TlGaTe2 (thallium gallium telluride) (I4/mcm); the study of doping limits (r²SCAN, against HSE06's band edges); n-type pinning energy below the CBM: -0.15 eV
TlBiTe2 (R-3m); the study of doping limits (r²SCAN, against HSE06's band edges); n-type pinning energy below the CBM: -0.08 eV; p-type doping limit relative to the valence band maximum: -0.14 eV; larger of the n-type and p-type doping limits: -0.08 eV
BaZn(CN2)2 (Pbca); the study of doping limits (r²SCAN+rVV10, against HSE06's band edges); n-type pinning energy below the CBM: 1.445 eV; p-type doping limit relative to the valence band maximum: 1.02 eV
Ag2SrSiSe4 (I222); the study of doping limits (r²SCAN, against HSE06's band edges); n-type pinning energy below the CBM: 1.08 eV; p-type doping limit relative to the valence band maximum: -1.21 eV; larger of the n-type and p-type doping limits: 1.08 eV
ordered Ge0.5Si0.5 (R-3m); the study of doping limits (r²SCAN, against HSE06's band edges); n-type pinning energy below the CBM: -0.97 eV; p-type doping limit relative to the valence band maximum: -1.74 eV
chalcopyrite silver aluminium telluride; the study of doping limits (r²SCAN, against HSE06's band edges); n-type pinning energy below the CBM: 0.92 eV; p-type doping limit relative to the valence band maximum: -0.22 eV
Ga2Se5 (C2/m); the study of doping limits (r²SCAN+rVV10, against HSE06's band edges); n-type pinning energy below the CBM: 0.80 eV; p-type doping limit relative to the valence band maximum: 0.32 eV; lower of the two doping limits, each measured into the gap from its band edge: 0.32 eV
Y2(CN2)3 (yttrium carbodiimide) (R-3c); the study of doping limits (r²SCAN, against HSE06's band edges); n-type pinning energy below the CBM: 0.56 eV; p-type doping limit relative to the valence band maximum: 2.09 eV
ilmenite-type calcium tin oxide; the study of doping limits (r²SCAN, against HSE06's band edges); n-type pinning energy below the CBM: 0.14 eV; p-type doping limit relative to the valence band maximum: 1.72 eV
SnHf7O16 (P1); the study of doping limits (r²SCAN, against HSE06's band edges); n-type pinning energy below the CBM: 0.95 eV; p-type doping limit relative to the valence band maximum: 1.03 eV